Calculated properties

Task: estimate the DFT-r2SCAN result for HfZrB4 (P6/mmm).
Answer: volume of the conventional unit cell 60.54 Å³ and number of formula units Z 1

Q: What does DFT-r2SCAN give for Cs2NaFe3O6 (P21)?
A: The volume of the conventional unit cell is 808.8 Å³ and the number of atoms in the cell is 48.

Q: What does DFT-r2SCAN give for B2 YCd?
A: The volume of the conventional unit cell (2 atoms) is 52.20 Å³.

Task: estimate the DFT-HSE06 result for Mn3(AsO4)2 (P4332).
Answer: volume of the conventional unit cell 616.2 Å³ and number of formula units Z 4

Q: What does DFT-PBEsol give for Pd3In (Pm-3m, #221)?
A: The volume of the conventional unit cell is 62.60 Å³ and the number of formula units Z is 1.

Task: estimate the DFT-r2SCAN result for NaLa8H8S6 (R3m, #160).
Answer: volume of the conventional unit cell (hexagonal axes, Z = 3) 1350 Å³

Task: estimate the SevenNet-0 (machine-learned potential) result for HfRu2IrO8 (Pmmm, #47).
Answer: volume of the conventional unit cell (Z = 1) 136.4 Å³

Task: estimate the DFT-PBEsol result for HgGeF6 (R-3).
Answer: volume of the conventional unit cell (hexagonal axes, 24 atoms) 331.3 Å³

Q: What does DFT-r2SCAN give for Pd2Tl (P6_3/mmc, #194)?
A: The volume of the conventional unit cell is 104.9 Å³, the number of atoms in the cell is 6 and the volume per atom is 17.49 Å³.

Q: What does DFT-r2SCAN give for NaCo4Se4 (Cmmm, #65)?
A: The volume of the conventional unit cell (Z = 2) is 380.0 Å³.

Q: What does DFT-r2SCAN give for SrIrZn2 (Cm)?
A: The volume of the conventional unit cell (8 atoms) is 176.7 Å³.

Q: What does optB88-vdW give for InB2As3 (P-6m2, #187)?
A: The volume of the conventional unit cell (Z = 2) is 237.6 Å³.

Q: What does DFT-r2SCAN give for Sr2MnTeO6 (I4/m) (remark: not the ground state)?
A: The volume of the conventional unit cell (20 atoms) is 259.2 Å³.

Q: What does PET-OMat-S (machine-learned potential) give for V7W6 (R-3m, #166)?
A: The volume of the conventional unit cell (hexagonal axes) is 573.8 Å³, the number of atoms in the cell is 39 and the volume per atom is 14.71 Å³.

Q: What does PET-MAD-S 1.6 (machine-learned potential) give for AlAs (aluminum arsenide) (I4/mmm, #139)?
A: The volume of the conventional unit cell (4 atoms) is 73.27 Å³.

Q: What does PET-OMat-S (machine-learned potential) give for TaAs2 (tantalum diarsenide) (P6_222, #180)?
A: The volume of the conventional unit cell (9 atoms) is 153.3 Å³ and the volume per atom is 17.03 Å³.

Q: What does AM05 give for NbAs2 (niobium diarsenide) (C2/m, #12)?
A: The volume of the conventional unit cell is 212.7 Å³ and the number of atoms in the cell is 12.

Q: What does r2SCAN+rVV10 give for CdBeSe2 (I-42d, #122)?
A: The volume of the conventional unit cell (16 atoms) is 351.2 Å³.

Task: estimate the rigid-ion Morse (force field) result for GeO2 (germanium dioxide) (C2/m, #12) (remark: doubtful: it relaxed to a cell whose proportions differ from the given one's by over 8%).
Answer: volume of the conventional unit cell (Z = 8) 271.3 Å³

Task: estimate the r2SCAN+rVV10 result for YSb3S6 (P21/m).
Answer: volume of the conventional unit cell (Z = 2) 472.2 Å³

Task: estimate the DFT-r2SCAN result for Ge2Si (Imma).
Answer: volume of the conventional unit cell 261.7 Å³, number of atoms in the cell 12 and volume per atom 21.81 Å³

Q: What does DFT-r2SCAN give for La4PdPt2 (C2/m, #12)?
A: The volume of the conventional unit cell (Z = 2) is 421.0 Å³.

Q: What does Stillinger-Weber (force field) give for HgZnSSe (P3m1, #156)?
A: The volume of the conventional unit cell (16 atoms) is 380.3 Å³.

Task: estimate the DFT-PBEsol result for GeTiO3 (P4mm, #99).
Answer: volume of the conventional unit cell (5 atoms) 61.66 Å³

Q: What does DFT-PBEsol give for LaSbO4 (lanthanum orthoantimonate) (I4_1/a, #88)?
A: The volume of the conventional unit cell (24 atoms) is 339.0 Å³.

Task: estimate the DFT-r2SCAN result for NbV2Pd9 (I4/mmm, #139).
Answer: volume of the conventional unit cell (Z = 2) 354.7 Å³ and volume per atom 14.78 Å³

Q: What does MACE-MPA-0 (machine-learned potential) give for TaWCo6 (P4/mmm, #123)?
A: The volume of the conventional unit cell is 95.46 Å³ and the number of atoms in the cell is 8.

Task: estimate the DFT-r2SCAN result for Nb4CN2 (Cmmm, #65).
Answer: volume of the conventional unit cell (14 atoms) 168.8 Å³

Task: estimate the r2SCAN+SOC result for Ti3VC2N2 (Cmmm, #65).
Answer: volume of the conventional unit cell (Z = 2) 151.8 Å³

Q: What does DFT-r2SCAN give for Ni2TlS2 (I4/mmm, #139)?
A: The volume of the conventional unit cell (Z = 2) is 181.9 Å³.

Q: What does DFT-r2SCAN give for chalcopyrite copper indium telluride?
A: The volume of the conventional unit cell is 485.0 Å³ and the number of formula units Z is 4.

Q: What does DFT-HSE06 give for KYGeS4 (P2_1, #4)?
A: The volume of the conventional unit cell is 363.7 Å³ and the number of atoms in the cell is 14.